1. LiGaS<sub>2</sub> (lithium gallium disulfide) [No. 122]: r2SCAN (remark: doubtful: two programs disagree under PBEsol) unit-cell volume (16 atoms) 319.6 Å³